According to GGA-PBEsol, B2 ScCu (space group Pm-3m) has a conventional cell volume (Z = 1) of 33.21 Å³. At the GGA-PBEsol level, Pb₂MgS₂Se (space group P-3m1) shows a volume of the conventional unit cell (Z = 1) of 142.6 Å³.